DFT results

MACE-MPA-0 (machine-learned potential) gives Mg3Sb2As2P2 (No. 35) a volume of the unit cell (18 atoms) of 485.8 Å³.
r²SCAN predicts that RaNaI3 (No. 62) has a cell volume V of 844.0 Å³ and a number of formula units Z of 4.
GGA-PBE predicts that Al3Ba3SiGe2 (No. 155) has a unit cell volume (hexagonal axes) of 770.7 Å³, a number of formula units Z of 3 and a volume per atom of 28.54 Å³.
r²SCAN predicts that 2H-gallium antimonide has a unit cell volume (4 atoms) of 115.3 Å³.
HSE gives Al3InP2Sb2 (No. 35) a volume of the conventional unit cell of 413.4 Å³, a number of formula units Z of 2 and a volume per atom of 25.84 Å³.
r²SCAN predicts that Pt2MnCoO6 (No. 65) has a unit cell volume (20 atoms) of 215.8 Å³.
r²SCAN predicts that BaZnO2 (barium zincate) (No. 166) has a unit-cell volume (hexagonal axes, Z = 3) of 267.0 Å³ and a volume per atom of 22.25 Å³.
r²SCAN+U+rVV10 gives Mo2WBr12 (No. 162) a cell volume V of 439.3 Å³, a number of formula units Z of 1 and a volume per atom of 29.29 Å³.
r²SCAN+rVV10 predicts that Ba3Dy2Ag2O5Te2 (I4/mmm) has a unit cell volume of 587.7 Å³ and a number of atoms in the cell of 28.
r²SCAN gives Nb29TaO31 (No. 75) a conventional cell volume (Z = 1) of 754.6 Å³.
r²SCAN gives PtNiSb2 (No. 164) a unit cell volume (Z = 1) of 75.87 Å³.
PBE+D3(BJ) predicts that Cd7SSe6 (No. 44) has a volume of the conventional unit cell (28 atoms) of 791.8 Å³.
r²SCAN+rVV10 gives Sn2Sr5Sb6 (No. 55) a unit cell volume of 891.8 Å³, a number of formula units Z of 2 and a volume per atom of 34.30 Å³.
r²SCAN gives InTi2 (No. 139) a cell volume (Z = 2) of 111.6 Å³.
GGA-PBEsol predicts that Sn2Ag5Cu5 (No. 47) has a unit-cell volume of 183.9 Å³ and a number of atoms in the cell of 12.
r²SCAN+rVV10 predicts that CuTiO5Te (No. 14) has a cell volume (32 atoms) of 397.1 Å³.
HSE12 predicts that As2O2Te (No. 139) has a volume of the unit cell of 154.3 Å³, a number of atoms in the cell of 10 and a volume per atom of 15.43 Å³.
r²SCAN predicts that Ba3YInSb4 (P21/c) has a cell volume V (36 atoms) of 1464 Å³.
r²SCAN+rVV10 predicts that PtK2Te3 (No. 12) has a cell volume V of 771.6 Å³, a number of atoms in the cell of 24 and a volume per atom of 32.15 Å³.
MACE-MPA-0 (machine-learned potential) gives GaIn5N6 (No. 8) a cell volume V (24 atoms) of 367.7 Å³ and a volume per atom of 15.32 Å³.
PET-OMat-S (machine-learned potential) predicts that Al3GaIn4Sb8 (No. 115) has a conventional cell volume of 531.3 Å³, a number of formula units Z of 1 and a volume per atom of 33.21 Å³.
PBE+SOC predicts that MgCaAsBr (No. 25) has a unit cell volume of 135.9 Å³, a number of atoms in the cell of 4 and a volume per atom of 33.98 Å³.
r²SCAN gives InMn2Sc6 (No. 71) a cell volume V (Z = 4) of 788.0 Å³.
r²SCAN+U predicts that CuO (cupric oxide) (No. 84) has a unit cell volume of 160.6 Å³ and a number of formula units Z of 8.